Calculated properties

[hybrid DFT (HSE06)] rhombohedral GaZnPd2Y4 (R-3m): conventional cell volume (hexagonal axes) = 536.5 Å³, number of formula units Z = 3
[DFT (r2SCAN)] V3W4Mo (P4/mmm): volume of the unit cell = 118.1 Å³, number of formula units Z = 1